Computed values

tetragonal Sr₄P₂O (001) on a tetragonal Zr₃GeO₈ (001) substrate
functional: r2SCAN+rVV10
interfacial work of separation: 1.09 J m⁻²
shortest nearest-neighbor distance across the interface: 2.50 Å
interfacial dipole energy: -2.00 eV

Bi₂SSe₂ in R3m, No. 160
functional: r2SCAN and r2SCAN+rVV10
remark: signs depend on the cell's orientation
ionic contribution to the electro-optic coefficient r33: -2.45 pm/V
ionic contribution to the electro-optic coefficient r51: -0.52 pm/V
ionic contribution to the electro-optic coefficient r13: 0.23 pm/V
ionic contribution to the electro-optic coefficient r22: 1.26 pm/V

Al₃As₄In₃Sb₂ in P3m1, No. 156, at 4 GPa
functional: r²SCAN
lowest ω_opt(Γ) (< 0 if imaginary): 29.24 1/cm

CGa₂Ru₂Sr₂ in C2/m, No. 12
functional: r²SCAN
unsigned quadrupole coupling constant (QCC) of Ru: 62.1 MHz
frequency of the uppermost Ru NQR line: 18.3 MHz
Vzz at the Ga nucleus: 7.73 ×10²¹ V/m²
Ga quadrupolar asymmetry parameter ηQ: 0.80
unsigned quadrupole coupling constant (QCC) of Ga: 32.0 MHz
frequency of the uppermost Ga NQR line: 17.6 MHz

Rb₂Rh₃Te₆ in C2/m, No. 12
functional: rev-vdW-DF2
formation energy from the elements: -0.52 eV/atom

In₃Pd₄Zn in P4/mmm, No. 123
functional: r²SCAN
avg. Bader charge (Pd): -0.59 e
avg. Bader charge (Zn): 0.46 e
avg. Bader charge (In): 0.63 e

CaScMo2O8 in I-4
functional: r2SCAN+U
V/N: 11.8 Å³/atom

CaMnO₆Sr₃ in R-3c, No. 167, at 600 K
functional: r2SCAN+U
frequency ω at which the normalized cumulative κL reaches 50%: 75 1/cm
frequency ω at which the normalized cumulative κL reaches 90%: 246 1/cm

Ca3Ag3AsP2 in P-62m
functional: r²SCAN
Fermi-level density of states: 0.003 per eV per atom

Rb5LaO4 in Pmmn
functional: r2SCAN+rVV10
energy separation ΔE to the next valence band: 0.00 eV

Cmce Ga(100) on Fm-3m Li2O(111)
functional: r2SCAN+rVV10 with HSE06 band edges
remark: this method failed a lab check: a barrier's change between two metals on one substrate
Ec − EF at the interface: 3.92 eV
EF − Ev at the interface: 2.75 eV

K2PtS2 in Cmc21
functional: r2SCAN+SOC
average electron effective mass: 0.77 m0

Ag₂O₂Pb in C2/c, No. 15, at 300 K
functional: r²SCAN
frequency at 50% cumulative lattice thermal conductivity for 100 nm grains: 45 1/cm
frequency at 90% cumulative lattice thermal conductivity for 100 nm grains: 301 1/cm

Al₄La₄O₁₅SrTi in Cmmm, No. 65
functional: r²SCAN
K/G: 1.51
longitudinal acoustic velocity: 7.88 km s⁻¹
vt: 4.68 km s⁻¹
average speed of sound: 5.18 km s⁻¹
θD: 692 K
theoretical minimum κL: 1.9 W/mK

rutile TiO2 in P42/mnm
functional: PBE+D3
formation energy from the elements: -3.05 eV/atom
measured: formation enthalpy -945 kJ/mol, or -3.26 eV/atom (rutile, 298.15 K)

Ca₄OPSb in I4mm, No. 107
functional: HSE06 + SOC
intrinsic Seebeck coefficient at 900 K with DOS scattering: -663 μV K⁻¹

AgF₆Sr in R-3m, No. 166
functional: r²SCAN
optical reflectivity R at 450 nm: 30 %
optical reflectivity R at 550 nm: 19 %
optical reflectivity R at 633 nm: 14 %
optical reflectivity R at 650 nm: 13 %

CoMnNiSe₃ in P2₁/m, No. 11
functional: r2SCAN+rVV10
minimum Co–Se interatomic distance: 2.33 Å
minimum Ni–Se interatomic distance: 2.34 Å
minimum Mn–Se interatomic distance: 2.46 Å

F₅FeTl₂ in P4/mmm, No. 123
functional: r2SCAN+U
magnetization M: 0.00 μB per atom

CN₄Si₂ in Aea2, No. 41
functional: r²SCAN
optical permittivity ε_opt: 3.34
ionic contribution to the dielectric constant: 2.95
refractive index: 1.83
birefringence: 0.402
normal-incidence reflectance below the band gap: 0.086
electronic polarizability: 9.67 Å³ per formula unit

Ba₂Bi₂S₅ in C2/m, No. 12
functional: GGA-PBEsol
formation energy from the elements: -1.16 eV/atom

BeSb₂Si in I-42d, No. 122, at 600 K
functional: r2SCAN+rVV10
lattice thermal conductivity: 33 W/mK
lattice thermal conductivity κl in the absence of isotopic disorder: 34 W/mK
phonon thermal conductivity for a grain size of 100 nm: 13 W/mK
lattice thermal diffusivity αL: 20 mm²/s
volumetric heat capacity at constant volume: 1.63 MJ/(m³ K)
anharmonic phonon line width in % of frequency (heat-capacity-weighted average): 0.59

(10-11) BFe₂O₁₂P₃ surface in P6₃/m, No. 176, terminated by O (out of FePO₂), with O, FePO (out of FePO₂) and O beneath, from the bulk band edges
functional: r2SCAN+U
surface ionization energy: 7.87 eV

amorphous Si-Al-Y-Mg-O-N (cation ratio Si:Al:Y:Mg = 54:25:11:10, N/(N+O) = 0.06)
functional: HSE
remark: a learned potential made the glass
calculated gap with tail states: 5.085 eV

AuIn₄PdSr₂ in Amm2, No. 38
functional: r²SCAN
real part of the dielectric function at 633 nm: -0.07
ε2 at 633 nm: 17

B₄Ga₃P₇ in I-4m2, No. 119, at 1.5 GPa
functional: r²SCAN
remark: without LO-TO splitting
highest phonon wavenumber at q = 0 (without LO–TO splitting): 726 1/cm

S₃Sc₆SeSi₂ in C2/m, No. 12
functional: r²SCAN
second-order elastic constant C46: -10.5 GPa

(001) C₅H₄N₂O₅Pb surface in P2₁/c, No. 14, terminated by H (out of CHON), with CON (out of CHON), C₃O, CO₂N, H, PbH₂O, PbH₂O, H, CO₂N, C₃O, CHON, CHON and C₃O beneath, from the bulk band edges
functional: HSE
surface ionization energy: 6.85 eV

Al₃InLa₂Pd₄ in P-4m2, No. 115
functional: r²SCAN
unsigned quadrupole coupling constant (QCC) of In: 30.1 MHz
frequency of the uppermost In NQR line: 5.01 MHz

Ag₂Cr₂S₆Sn in C2/m, No. 12, at 600 K
functional: r²SCAN
cubic anharmonicity of the forces at classical thermal amplitudes as a percentage of the harmonic term: 24
percentage of the inverse lifetime of heat-carrying phonons due to four-phonon collisions: 26
percentage contribution of tunneling to thermal conductivity: 8

MgTi2C in R3m
functional: r2SCAN+rVV10
density of states within about 0.2 eV of the Fermi energy: 0.634 states/eV per atom
average electron speed at the Fermi level: 3.048 10⁵ m/s

amorphous Zn-doped In₂O₃ (23 cation % Zn)
functional: r2SCAN+rVV10
remark: a learned potential made the glass; this method failed its lab check; its conductivities tend to be low
thermal conductivity at 300 K from Allen-Feldman theory: 0.798 W/mK
heat diffusivity at 300 K: 0.315 mm²/s